At the r2SCAN, harmonic level, orthorhombic Al1 Cu4 Sc1 (Cmmm) (element: Sc) shows a ratio of the lowest phonon gap's upper edge to its lower (1 if there is no gap) by r2SCAN of 1.03, a zero-point energy by r2SCAN of 34.1 meV per atom, a vibrational entropy at 298 K by r2SCAN of 189.6 J/(mol K), a mean frequency of Sc's vibrations by r2SCAN of 155 cm⁻¹, a mean force constant of Sc by r2SCAN of 70 N/m and a root-mean-square displacement of Sc along one axis at 0 K by r2SCAN of 0.0524 Å.